When Cs2Na2OI2 (I4/mmm) is calculated with r²SCAN, the ⟨ε∞⟩ is 3.117, the mean long-wavelength refractive index is 1.766 and the birefringence (ne − no) is 0.067.
We ran GAM on NaMgAt3 (P63/mmc) (at p = 3 GPa) (remark: doubtful) and found that its ⟨ε∞⟩ is 4.882 and its mean long-wavelength refractive index is 2.209.
We ran PBEsol on Rb2K3NaO2Te (Pmm2) (remark: doubtful) and found that its ⟨ε∞⟩ is 3.747 and its mean long-wavelength refractive index is 1.936.
We ran PBEsol on the yttrium indium oxide Y4In2O9 (Cm) and found that its ⟨ε∞⟩ is 4.800 and its mean long-wavelength refractive index is 2.191.
We ran PBEsol on Ta3NbCo4Ge4 (P-43m) and found that its ⟨ε∞⟩ is 20.59, its mean long-wavelength refractive index is 4.538 and its birefringence (ne − no) is 0.000.
When the lithium indium oxide LiInO2 (I-42d) is calculated with r²SCAN, the ⟨ε∞⟩ is 3.708, the mean long-wavelength refractive index is 1.926 and the birefringence (ne − no) is 0.043.
We ran PBEsol+U on the lithium vanadium sulfide LiVS3 (Cm) and found that its ⟨ε∞⟩ is 6.115 and its mean long-wavelength refractive index is 2.473.
When ordered Mg0.25Cd0.75Te0.25S0.5Se0.25 (Pm) is calculated with r2SCAN+D3(BJ)-ATM, the ⟨ε∞⟩ is 5.609 and the mean long-wavelength refractive index is 2.368.